DFT results

IrSc<sub>15</sub>C<sub>8</sub> (P3m1, no. 156)
functional: r²SCAN
remark: the magnetic order is undecided
total magnetic moment: 0.35 μB/formula unit

Y2RuPtC (P4/mmm)
functional: r²SCAN
total magnetic moment: 0.00 μB/formula unit